Simulation summary

DFT-HSE06 gives the random-alloy phase of ZrGe₀.₆₅Si₀.₃₅O₄ [I4₁/a] an energy of the lowest conduction band near the k-point (0.39, 0.39, 0.89) above the valence-band top of 6.02 eV and an energy of the lowest conduction band near the k-point (0, 0, 0.64) above the valence-band top of 6.14 eV. DFT-r2SCAN gives Ca2ZnNi2 [Immm] (on the lattice of Ca2MgNi2) a softest optical mode frequency at q = 0 (negative if unstable) of 105.3 cm^-1. DFT-r2SCAN predicts that BaPtZn3 [Imma] has an average volume of barium atoms by Bader partitioning of 28.3 Å³, an average volume of platinum atoms by Bader partitioning of 27.7 Å³ and an average volume of zinc atoms by Bader partitioning of 18.8 Å³. DFT-PBEsol predicts that a neutral Ca vacancy defect in tetragonal CaSiN₂ [I4̄2d] (64-atom host supercell) has a total spin magnetic moment of the cell of 1.999 μB and a max. atomic spin moment ms of 0.119 μB. DFT-r2SCAN gives NiIn3 [Pnma] a L* value of 85, an a* of 3, a b* value of 0.00 and a C*ab of 3. r2SCAN+rVV10 predicts that tetragonal BiIn₂Zn [P4/mmm] (remark: metallic, and in good metals electrons carry most of the heat) has a Pugh ratio (K/G) of 5.59, a longitudinal wave speed cL of 2.71 km/s, a transverse wave speed cT of 1.03 km/s, a Debye-averaged speed of sound of 1.17 km/s, a Debye temperature θD of 120 K and a minimum lattice contribution to the thermal conductivity of 0.31 W/(m·K). r2SCAN+D3(BJ) gives a (1 0 0)-oriented surface of tetragonal SnIn₂ZnSr [I4mm] (film 7.1 angstroms in thickness) a WF of 3.84 eV. DFT-r2SCAN gives rhombohedral AlCu₃Mg₂ [R3̄m] a net magnetic moment μ of 0.00 μ_B/atom. r2SCAN + spin-orbit coupling gives holes in Pd3Bi2Se2 [C2/m] (remark: The undoped crystal's own electrons and holes change the coefficient by 10 μV/K or more up to 10²¹ per cm³ at 300 K, up to 10²¹ at 600 K and up to 10²¹ at 900 K, and the second set's often at heavier doping and lower temperature too. Those values, of which some even have their sign reversed, hang on the overlap, and on giving electrons and holes the same relaxation time. r2SCAN can close a real gap. HSE06 gives these bands no gap) a Seebeck coefficient at 300 K and a carrier concentration of 1e+18 cm⁻³ of -6 μV/K, a Seebeck coefficient at 300 K and a carrier concentration of 1e+19 cm⁻³ of -6 μV/K, a Seebeck coefficient at 300 K and a carrier concentration of 1e+20 cm⁻³ of -7 μV/K and a Seebeck coefficient at 300 K and a carrier concentration of 1e+21 cm⁻³ of -11 μV/K. r2SCAN+U+rVV10 shifted to the HSE06 gap predicts that monoclinic TiSe₂O₅ [C2/c] has a refractive index along the b axis at 589 nm of 2.18, a refractive index (589 nm, 5° from c) of 2.61 and a refractive index nearly perpendicular to (100) at a wavelength of 589 nm of 2.83. r2SCAN with HSE06 band edges gives Mn substituting for Li in tetragonal LiBO₂ [I4̄2d] (remark: further charges may be stable) an ε(3+/2+) − Ev of 0.28 eV, an Ec − ε(3+/2+) of 8.93 eV, an ε(2+/1+) − Ev of 1.88 eV, an Ec − ε(2+/1+) of 7.33 eV, an ε(1+/0) − Ev of 6.81 eV and an Ec − ε(1+/0) of 2.41 eV. GAM gives the (010) surface of Ti3In2Se6 [C2/m] (16.0 Å film) a calculated band gap of 0.00 eV. r2SCAN+rVV10 gives rhombohedral Ac₃YTl₄S₈ [R3̄m] a V/N of 29.6 Å³ per atom. DFT-r2SCAN gives hexagonal Hf₅Sc [P6̄2m] a volume-normalised absorption cross-section of a small spherical particle in water over 400–700 nm of 12 μm²/μm³ and a volume-normalised absorption cross-section of a small spherical particle in water over 700–1350 nm of 5.2 μm²/μm³. r2SCAN+rVV10 predicts that Rb2Pb2Te3 [Pnma] has a K0 of 19 GPa. DFT-r2SCAN gives monoclinic AgNa₂F₄ [P2₁/c] (T = 300 K) a 100 × F_cubic/F_harmonic at classical thermal displacements of 26, a percentage share of four-phonon interactions in the scattering of heat-conducting phonons of 14 and a percentage contribution of tunneling to thermal conductivity of 15.